Simulation summary

Crystal, Space group, Functional, Remark, Result
Hf3Al2N, "P4_132, No. 213", r2SCAN, the magnetic order is undecided, maximum local magnetic moment 0.05 μB; saturation magnetization 0.05 T; magnitude of the spin polarisation of the Fermi-level density of states 42 %; E(lowest non-FM order) − E(FM) 2 meV per magnetic atom
SrVSe3, "P2_1, No. 4", r2SCAN, -, maximum local magnetic moment 1.11 μB; saturation magnetization 0.09 T; E(lowest non-FM order) − E(FM) 3 meV per magnetic atom
Ti6Al2C, "P-3m1, No. 164", r2SCAN, the magnetic order is undecided, maximum local magnetic moment 0.24 μB; saturation magnetization 0.00 T; magnitude of the spin polarisation of the Fermi-level density of states 0.00 %; E(lowest non-FM order) − E(FM) -3 meV per magnetic atom
VO, "Pbcm, No. 57", r2SCAN, -, maximum local magnetic moment 1.97 μB; saturation magnetization 0.00 T; E(lowest non-FM order) − E(FM) -501 meV per magnetic atom
VPt2Al3, C2/m, r2SCAN, the magnetic order is undecided, maximum local magnetic moment 2.21 μB; saturation magnetization 0.36 T; magnitude of the spin polarisation of the Fermi-level density of states 35 %
VWO4, "C2/m, No. 12", r2SCAN+U, -, maximum local magnetic moment 1.48 μB; saturation magnetization 0.00 T; E(lowest non-FM order) − E(FM) -12 meV per magnetic atom
Li15FeO7N, "Cm, No. 8", r2SCAN, -, maximum local magnetic moment 2.95 μB; saturation magnetization 0.00 T; E(lowest non-FM order) − E(FM) -10 meV per magnetic atom
Cu2Mn(AsO4)2, "P-1, No. 2", r2SCAN+U, -, maximum local magnetic moment 4.20 μB; saturation magnetization 0.00 T; E(lowest non-FM order) − E(FM) -37 meV per magnetic atom